Calculations on O vacancy in Lu(SeO3)F (P21/m) (site 2e at 0.08 0.25 0.47, in the growth that favours it most) with r²SCAN with HSE06 band edges (remark: further charges may be stable) yield a formation energy with Fermi level at valence band top (charge +2) of -1.67 eV, a formation energy with Fermi level at valence band top (charge +1) of -0.40 eV and a formation energy with Fermi level at valence band top (charge 0) of 1.68 eV.
Calculations on a vacant magnesium site (Va_Mg) in Mg2Si (Fm-3m) (at the allowed chemical potentials that minimize its formation energy) with r²SCAN with HSE06 band edges yield a formation energy with Fermi level at valence band top (charge 0) of 2.04 eV, a formation energy with Fermi level at valence band top (charge -1) of 2.07 eV and a formation energy with Fermi level at valence band top (charge -2) of 2.17 eV.
With r²SCAN+rVV10 with HSE06 band edges, we obtain for indium-site magnesium (Mg_In) in AgIn5Se8 (P-42m) (Wyckoff position 1b at (0.5, 0.5, 0.5), most favourable chemical potential limit for the defect) a formation energy with Fermi level at valence band top (charge 0) of 0.70 eV and a formation energy with Fermi level at valence band top (charge -1) of 0.88 eV.
Calculations on S on F's site in KBOF2 (P21/c) (site 4e at 0.09 0.72 0.37, in the growth that favours it most) with r²SCAN with HSE06 band edges yield a formation energy with Fermi level at valence band top (charge 0) of 2.18 eV and a formation energy with Fermi level at valence band top (charge -1) of 6.04 eV.
With r²SCAN with HSE06 band edges, we obtain for interstitial H in Lu2WO6 (P212121) (in the growth that favours it most) a formation energy with Fermi level at valence band top (charge +1) of -2.47 eV, a formation energy with Fermi level at valence band top (charge 0) of 1.54 eV and a formation energy with Fermi level at valence band top (charge -1) of 5.97 eV.
With r²SCAN with HSE06 band edges, we obtain for bismuth-site lead (Pb_Bi) in Bi3In5S12 (C2/m) (4i site at (0.45, 0, 0.29), under the growth conditions most favorable for the defect) a formation energy with Fermi level at valence band top (charge +1) of 0.81 eV and a formation energy with Fermi level at valence band top (charge -1) of 1.09 eV.
Calculations on terbium at the copper position in stannite copper zinc germanium sulfide (I-42m, tetragonal) (in the growth that favours it most) with r²SCAN with HSE06 band edges (remark: further charges may be stable) yield a formation energy with Fermi level at valence band top (charge +2) of 1.56 eV, a formation energy with Fermi level at valence band top (charge +1) of 2.77 eV and a formation energy with Fermi level at valence band top (charge 0) of 3.53 eV.
Calculations on Si on N's site in beta-TaON (P21/c) (in the growth that favours it most) with r²SCAN with HSE06 band edges yield a formation energy with Fermi level at valence band top (charge 0) of 6.98 eV.
Calculations on tin-site aluminum (Al_Sn) in Zn2Sn2AsP3 (C2) (at the allowed chemical potentials that minimize its formation energy) with r²SCAN with HSE06 band edges yield a formation energy with Fermi level at valence band top (charge 0) of 0.73 eV and a formation energy with Fermi level at valence band top (charge -1) of 0.75 eV.
With r²SCAN with HSE06 band edges, we obtain for tellurium at a substitutional site (Te_Si) in Si-I (at the allowed chemical potentials that minimize its formation energy) (remark: further charges may be stable) a formation energy with Fermi level at valence band top (charge +2) of 0.82 eV, a formation energy with Fermi level at valence band top (charge +1) of 1.47 eV and a formation energy with Fermi level at valence band top (charge 0) of 2.45 eV.
Calculations on a cadmium-on-zinc antisite (Cd_Zn) in CdZnSe2 (I-42d) (at the allowed chemical potentials that minimize its formation energy) with r²SCAN+rVV10 with HSE06 band edges yield a formation energy with Fermi level at valence band top (charge 0) of 0.10 eV.
Calculations on selenium-site fluorine (F_Se) in Zn3In2Se6 (R3) (Wyckoff position 9b at (0.04, 0.37, 0.46), most favourable chemical potential limit for the defect) with r²SCAN+rVV10 with HSE06 band edges yield a formation energy with Fermi level at valence band top (charge +1) of 0.08 eV and a formation energy with Fermi level at valence band top (charge -1) of 2.41 eV.
With r²SCAN+rVV10 with HSE06 band edges, we obtain for interstitial lithium (Li_i) in litharge (PbO) (at the allowed chemical potentials that minimize its formation energy) a formation energy with Fermi level at valence band top (charge +1) of 0.10 eV and a formation energy with Fermi level at valence band top (charge 0) of 1.98 eV.
With r²SCAN with HSE06 band edges, we obtain for fluorine-site oxygen (O_F) in trigonal K2GeF6 (at the allowed chemical potentials that minimize its formation energy) a formation energy with Fermi level at valence band top (charge 0) of 1.75 eV and a formation energy with Fermi level at valence band top (charge -1) of 6.56 eV.
Calculations on K vacancy in K2ThSeS2 (C2/m) (site 2a at 0 0 0, in the growth that favours it most) with r²SCAN+rVV10 with HSE06 band edges (remark: further charges may be stable) yield a formation energy with Fermi level at valence band top (charge +1) of 1.20 eV, a formation energy with Fermi level at valence band top (charge 0) of 1.46 eV and a formation energy with Fermi level at valence band top (charge -1) of 2.35 eV.
With r²SCAN with HSE06 band edges, we obtain for gallium-site magnesium (Mg_Ga) in luzonite-type InGa3N4 (chemical potentials set by the host's decomposition products) a formation energy with Fermi level at valence band top (charge 0) of 1.80 eV and a formation energy with Fermi level at valence band top (charge -1) of 1.94 eV.